Simulation summary

With PET-OMAD-S (machine-learned potential), we obtain for TiGe2O6 (space group C2) a volume of the conventional unit cell of 274.8 Å³ and a number of formula units Z of 2.